First-principles data

With HSE06 hybrid DFT, we obtain for CsSbN (C2/m) (remark: doubtful: it relaxed to a cell whose proportions differ from the given one's by over 8%) a density of states within about 0.4 eV of the Fermi level of 0.526 states/eV per atom. With DFT (PBEsol), we obtain for Cu2AlGaO4 (R-3m) a shear modulus (Hill average) of 71.75 GPa, a Young's modulus (Hill average) of 189.3 GPa, an elastic constant C11 of 268.7 GPa, an elastic constant C12 of 83.21 GPa and an elastic constant C13 of 103.3 GPa. With DFT (PBEsol), we obtain for Co2InGe2 (P-3m1) a formation energy of -0.11 eV/atom. With MACE-MPA-0 (machine-learned potential), we obtain for Fe2AlSi (P4/mmm) a volume of 10.9 Å³/atom. Calculations on Mo3Rh5 (Cmmm) with r2SCAN meta-GGA yield a colour CIELAB (L*) of 87, a colour CIELAB (a*) of 1, a colour CIELAB (b*) of 0.00 and a colour CIELAB (C*) of 1. With r²SCANh, we obtain for delafossite CuInO2 (R-3m) (remark: the highest polar mode's) a TO phonon at Γ of 624 cm⁻¹. Calculations on Ba10MnRu4O20 (I4/mmm) with HSE06 hybrid DFT yield a sizes of the largest moments within atomic spheres (Mn) of 3.10 μB, a sizes of the largest moments within atomic spheres (Ru) of 1.28 μB and a sizes of the largest moments within atomic spheres (O) of 0.18 μB. Calculations on a Ti2Cu3/AlP(001) Schottky contact with r²SCAN with HSE06 band edges (remark: this method failed its lab check) yield an electron barrier of 0.57 eV and a hole barrier of 1.69 eV.